Compound & Symmetry & Case & Functional & Calculated bandgap energy [eV] \\
\hline
tetragonal Cs$_2$NbI$_4$F$_2$ & I4/mmm & - & HSE06 & 2.70 \\
Sr7BeTa32O88 & P3 & - & HSE06 & 5.03 \\
orthorhombic ruthenium iridium nickel silicide (RuIrNi$_4$Si$_6$) & Pmm2 & - & HSE06 & 0.00 \\
Sc5AsSe5 & C2/m & (100) surface, 17.1 Å film & N12 & 0.00 \\
orthorhombic intermetallic MgCu$_6$Ga$_6$ & Immm & - & r2SCAN & 0.00 \\
Eu3Zr(PO4)4 & Cm & - & HSE06 & 0.14 \\
cubic ZrSb$_{12}$O$_{20}$ & I23 & - & HSE06 & 3.32 \\
AgPbAsO4 & P-1 & - & HSE06 & 3.42 \\